{"formula": "SnF4", "sg": "Fdd2", "xc": "r²SCAN+rVV10", "magnetic moment [μB per formula unit]": 0.00}
{"formula": "CoIrAl2", "sg": "No. 123", "xc": "BLYP", "total spin moment [μB/formula unit]": 0.20}
{"formula": "Na2Pb2O3", "sg": "No. 199", "xc": "r²SCAN", "magnetic moment [μB per formula unit]": 0.00}
{"formula": "SrCaTi2F10", "sg": "No. 5", "xc": "HLE17", "remark": "another spin order may be lower", "total spin moment [μB per formula unit]": 2.00}